* InSn2Se3 [Immm]: r²SCAN+rVV10 selenium 4p occupation number per atom 4.5, selenium 4p band centre (filled states only, Fermi level at zero) -3.55 eV